compound & space group & system & method & remark & result \\
\hline
Br9Nb3Tl2 & C2/m, No. 12 & at 300 K & r2SCAN+rVV10 & - & frequency at 50% cumulative lattice thermal conductivity for 100 nm grains 17 cm⁻¹; frequency at 90% cumulative lattice thermal conductivity for 100 nm grains 46 cm⁻¹ \\
InGa5As3Sb3 & Pm & neutral In-on-As antisite (site 3 of 3), 24-atom cell, from the pure elements & SCAN+rVV10 & doubtful: it includes the strain energy of another functional's geometry & defect formation energy 1.33 eV \\
Mg4N4Zr & P-1, No. 2 & at 600 K & r²SCAN & - & size of cubic forces relative to harmonic forces in per cent for classical thermal motion 20; percent of heat-carrying phonon scattering due to four-phonon processes 19; tunnelling contribution as a percentage of thermal conductivity 23 \\
Cd4Te3Se & P-43m & self-trapped hole & r2SCAN+rVV10 & no self-trapped carrier was found & self-trapping energy 0.00 eV \\